DFT results

According to HSE06 + SOC, electrons in monoclinic Ca$_{4}$O$_{3}$F$_{2}$ (C2/m) has a Seebeck coefficient at 600 K (doping 1e+18 per cm³) of -508 μV/K, a Seebeck coefficient at 600 K (doping 1e+19 per cm³) of -312 μV/K and a Seebeck coefficient at 600 K (doping 1e+20 per cm³) of -136 μV/K.

At the PBEsol+DMFT at 600 K level, BaVO3 (Pm-3m) shows a magnetic ions' share of the states at the poorer edge of the gap by DMFT, taken as 0 if there is no gap or a wide band sets it of 0.00 %.

At the r2SCAN level, CaAl2Si3O10 (Cc) shows an elastic constant (C44) of 32.8 GPa, an elastic constant (C55) of 33.2 GPa, an elastic constant (C66) of 27.2 GPa, an elastic constant (C15) of 15.1 GPa, an elastic constant (C25) of -6.5 GPa and an elastic constant (C35) of 6.0 GPa.

At the r2SCAN level, hexagonal Laves phase Fe$_{2}$Hf shows a magnetisation of 0.98 T and a spin polarisation at Fermi level of 15 %. Measurements on Fe2Hf (MgCu2 type, Fd-3m) find a saturation moment per atom of 0.973 μB.

At the r2SCAN+U level, HgNiO2 (R-3m) shows a sizes of spin moments (with spin-orbit coupling, Ni) of 1.69 μB.

At the r2SCAN + SOC level, holes in skutterudite Fe$_{4}$CeP$_{12}$ (remark: The undoped crystal's own electrons and holes change the coefficient by 10 μV/K or more up to 10¹⁹ per cm³ at 600 K and up to 10²⁰ at 900 K, and the second set's often at heavier doping and lower temperature too. Those values hang on the gap, and on giving electrons and holes the same relaxation time. r2SCAN usually makes a gap too narrow) shows a highest power factor over relaxation time (300 K) of 6.8 ×10¹⁰ W/(m K² s), a highest power factor over relaxation time (600 K) of 18 ×10¹⁰ W/(m K² s) and a highest power factor over relaxation time (900 K) of 24 ×10¹⁰ W/(m K² s).

At the r2SCAN+rVV10 level, tetragonal Ta$_{5}$Se$_{2}$ (I4/mmm) shows a mean Bader charge (Ta) of 0.39 e and a mean Bader charge (Se) of -0.96 e.

According to r2SCAN+U, monoclinic Sr$_{2}$CuP$_{2}$O$_{8}$ (C2/m) has a mean Bader charge (Sr) of 1.70 e, a mean Bader charge (Cu) of 1.27 e, a mean Bader charge (P) of 3.86 e and a mean Bader charge (O) of -1.55 e.

According to r2SCAN0, Ca2GeO4 (Pnma) has a computed least direct gap of 6.72 eV, a density of 3.60 g/cm³ and an energy above competing phases of -37 meV/atom. Experiment gives it a density of 3.53 g/cm³ (γ, olivine type).

At the r2SCAN level, tetragonal FeMn$_{2}$Ge$_{5}$ (P-4n2) shows a states at the Fermi level per eV per atom of its element (Mn 3d) of 0.049, a states at the Fermi level per eV per atom of its element (Fe 3d) of 0.051, a states at the Fermi level per eV per atom of its element (Ge 4s) of 0.005 and a states at the Fermi level per eV per atom of its element (Ge 4p) of 0.013.

At the PBEsol level, cubic InAgYCa (F-43m) shows a lowest optical phonon at the zone centre (negative if imaginary) of 62.72 cm⁻¹ and an electrons' mean free path at 300 K of 4.814 nm.

At the HISS level, TiTa (Pmmn) shows a computed band gap of 0.00 eV.

At the OFR2 level, rhombohedral Al$_{5}$PSb$_{4}$ (R3m) (biaxial ε$_{∥}$ = +0.5%, (0001) plane) shows a hole mass (harmonic mean over directions) of 0.220 m_e.

According to r2SCAN+U+rVV10, monoclinic V$_{8}$MgO$_{20}$ (Pm) has a states at the Fermi level per eV per atom of its element (V 3d) of 0.46 and a states at the Fermi level per eV per atom of its element (O 2p) of 0.028.

At the r2SCAN+rVV10 level, cubic SnFr$_{4}$Te$_{4}$ (P-43m) shows a volume of 51.0 Å³/atom.

At the r2SCAN level, SrSc2Ni3 (P4/mmm) shows a field gradient Vzz (Sr) of -10.1 ×10²¹ V/m², a field gradient's asymmetry (Sr) of 0.00, a quadrupole coupling size (Sr) of 74.2 MHz, a highest NQR line (Sr) of 12.4 MHz, a field gradient Vzz (Sc) of 2.11 ×10²¹ V/m² and a field gradient's asymmetry (Sc) of 0.00.